First-principles data

| Compound | Space group | Functional | Remark | Total spin moment [μB per formula unit] |
|---|---|---|---|---|
| CaMgMn$_{2}$Bi$_{4}$ | Pmm2 | r2SCAN | - | 0.00 |
| CdZn2O3 | R3m | r2SCAN+rVV10 | - | 0.00 |
| FeNi$_{4}$Cd$_{3}$ | P4/mmm | PBEsol | another spin order may be lower | 3.79 |
| Y$_{3}$Rh$_{2}$B$_{14}$ | P2/m | r2SCAN | - | 0.00 |
| Ca$_{3}$VO$_{4}$ | P2/c | r2SCAN | - | 0.00 |
| Ni8O9 | Immm | r2SCAN+U | the magnetic order is undecided | 0.75 |
| Ag3Al | Fm-3m | r2SCAN | - | 0.00 |
| NaLa2TaO6 | P21/c | r2SCAN+rVV10 | - | 0.00 |
| chalcopyrite-type silver iron sulfide | - | r2SCAN | - | 0.00 |
| LaWB$_{4}$ | Cmmm | r2SCAN | - | 0.00 |
| BeAlB$_{4}$ | Cmmm | PBE | - | 0.00 |
| AgFe3O6 | R3 | r2SCAN+U | - | 3.0 |